First-principles data

Bi2MnSr (I4/mmm) was studied in r2SCAN+rVV10, where its interband ε2 (0.5 eV) equals 10, its interband ε2 (0.75 eV) equals 8.3, its interband ε2 (1 eV) equals 5.1, its interband ε2 (1.25 eV) equals 5.2, its interband ε2 (1.5 eV) equals 5.9 and its interband ε2 (2 eV) equals 8.0.

Al_{Mg} in BaMgC2O6 (R-3c) (growth conditions giving the lowest defect formation energy) was studied in r2SCAN with HSE06 band edges (remark: further charges may be stable), where its formation energy with Fermi level at valence band top (charge +1) equals -2.54 eV.